* AgMgGaTe3 in Cm: r²SCAN+rVV10 elastic constant C44 17.5 GPa, elastic constant C55 16.3 GPa, elastic constant C66 9.2 GPa, elastic constant C15 -2.6 GPa, elastic constant C25 -5.0 GPa, elastic constant C35 5.5 GPa
* Ti7Mn2 (001) in C2/m, slab thickness = 17.9 Å: DFT-r2SCAN work function Φ 3.64 eV
* SrSiN2 in P21/c: DFT-r2SCAN strongest IR peak position 973 cm-1, intensity of the strongest infrared line 1005 km/mol, summed IR intensity ΣI_IR 4221 km/mol, largest ωLO among the polar modes 1087 cm-1
* marcasite-type RuSb2, point defect Se_Sb, in the growth limit that most favours this defect: r²SCAN with HSE06 band edges (remark: further charges may be stable) formation energy at the VBM for charge state +1 0.11 eV
* zinc-blende ZnSe, Cl_Se-H_i associate: DFT-HSE06 total magnetic moment in charge state 0 0 μB
* U3TaC4 in P2/c: DFT-r2SCAN volume magnetization μ0M 0.26 T
* C36 MgNi2 in P63/mmc: DFT-r2SCAN density of states at the Fermi level 0.75 per eV per atom
* Tl2CdSnS4 in I-42m, at 300 K: r²SCAN+rVV10 single-grain lattice thermal conductivity κl (a axis, 100 nm grain) 0.33 W/m·K, single-grain lattice thermal conductivity κl (b axis, 100 nm grain) 0.33 W/m·K, lattice thermal conductivity along the c axis within a single 100 nm grain 1.4 W/m·K
* Ba3Sr4O7 in Immm, electrons: HSE06+SOC S (300 K, doping 1e+18 cm⁻³) -515 μV/K, S (300 K, doping 1e+19 cm⁻³) -318 μV/K, S (300 K, doping 1e+20 cm⁻³) -134 μV/K, S (300 K, doping 1e+21 cm⁻³) -36 μV/K
* Li3GdSb2 in P-3m1, at 600 kelvin: DFT-r2SCAN wavenumber below which vibrational modes carry 50% of the heat current 47 cm-1, wavenumber below which vibrational modes carry 90% of the heat current 77 cm-1
* NiPd5C2 in C2: BLYP near-Fermi-level density of states (DOS, window half-width ≈ 0.2 eV) 0.450 states/eV per atom
* TaPt2/3C-SiC(100): DFT-r2SCAN interfacial energy per unit area (γ_int) 1.57 J m⁻²
* half-Heusler CoMnTe: DFT-r2SCAN Co 3d PDOS per atom integrated over occupied states 8.1, occupied Co 3d band center relative to the Fermi level -1.65 eV, Mn 3d PDOS per atom integrated over occupied states 5.6, occupied Mn 3d band center relative to the Fermi level -2.79 eV, Te 5s PDOS per atom integrated over occupied states 1.7, occupied Te 5s band center relative to the Fermi level -13.05 eV
* La2AlSb4 in P-4m2, (001) surface, ending in half a plane of Al over Sb: r²SCAN+rVV10 out-of-plane displacement of outer aluminum atoms (positive away from the slab centre) -0.08 Å
* Zn0.75Mg0.25SiP2 in I-42d, randomly substituted solid solution: DFT-HSE06 calculated electronic band gap Eg with SOC included 2.00 eV, calculated band gap bowing parameter -0.08 eV
* Pd3Ag2Bi in Cmmm: DFT-HSE06 calculated Eg 0.00 eV